First-principles data

tetragonal YbFe2Ge2 in I4/mmm, tetragonal by SevenNet-l3i5 (machine-learned potential) => conventional cell volume (10 atoms) 161.9 Å³
Be4IrGa in F-43m by MS-B86bl => unit-cell volume (24 atoms) 231.3 Å³, volume per atom 9.639 Å³
rock-salt ZnS in Fm-3m by r2SCAN+D3(BJ) => volume of the conventional unit cell (8 atoms) 127.1 Å³
monoclinic ZnHf2In3 in P2/m, monoclinic by r²SCAN => unit cell volume (6 atoms) 122.2 Å³
trigonal Zn3TeSe2 in P3m1, trigonal by r2SCAN+rVV10 => volume of the unit cell 145.7 Å³, number of atoms in the cell 6, volume per atom 24.29 Å³
monoclinic LiBe4AlN4 in P2/m, monoclinic by r²SCAN => volume of the conventional unit cell (Z = 1) 69.60 Å³
Ba2Ga2Ge2As in C2/m by r²SCAN => unit cell volume 380.4 Å³, number of formula units Z 2
trigonal MgZn2S2Te in P3m1, trigonal by PET-OMat-S (machine-learned potential) => conventional cell volume 145.4 Å³, number of atoms in the cell 6